DFT results

r2SCAN+rVV10 gives P2$_1$ HfZrO$_4$(001) deposited on Fm$\bar{3}$m NbN(100) (remark: this method missed its lab check) a clamped-ion relative permittivity of the film in the thickness direction of 4.79.